{"compound": "La3InSe6", "space_group": "Cmc21", "method": "r²SCAN+rVV10 shifted to the HSE06 gap", "theoretical absorption onset energy minus bandgap [eV]": 0.18, "photon energy hν at the 10 per micron onset of direct absorption [eV]": 3.14, "linear absorption coefficient (direct transitions, 589 nm) [per μm]": 0.00, "ideal solar cell efficiency for a 0.5 μm thick absorber with direct absorption only [%]": 7.8}
{"compound": "NbPt₃ intermetallic", "space_group": "Pm3̄m", "system": "in the unit cell of NbIr₃", "method": "HSE06", "electronic DOS in a window of about ±0.2 eV centered on the Fermi energy [states/eV per atom]": 0.996, "mean magnitude of the group velocity on the Fermi surface [10⁵ m/s]": 3.359, "polycrystalline shear modulus in the Voigt-Reuss-Hill approximation [GPa]": 96.90, "polycrystalline Young's modulus (Hill) [GPa]": 267.3, "elastic stiffness constant C11 [GPa]": 485.0, "elastic stiffness constant C12 [GPa]": 310.6}
{"compound": "Mg2B2O5", "space_group": "P1", "method": "r²SCAN shifted to the HSE06 gap", "static index of refraction (electronic only)": 1.61, "electronic contribution to the dielectric constant": 2.58, "589 nm refractive index": 1.62, "long-wavelength refractive-index anisotropy": 0.077, "refractive-index anisotropy at 589 nm": 0.079, "Abbe value": 76, "experiment": "Mg2B2O5 (suanite, P21/c): refractive index = 1.639 (at 589 nm, biaxial crystal)"}
{"compound": "neodymium copper tungsten oxide NdCuW₂O₈", "space_group": "P1̄", "system": "free holes", "method": "HSE06", "Seebeck coefficient (1e+18 cm⁻³ doping, 900 K) [μV K⁻¹]": 769, "Seebeck coefficient (1e+19 cm⁻³ doping, 900 K) [μV K⁻¹]": 571, "Seebeck coefficient (1e+20 cm⁻³ doping, 900 K) [μV K⁻¹]": 372, "Seebeck coefficient (1e+21 cm⁻³ doping, 900 K) [μV K⁻¹]": 174}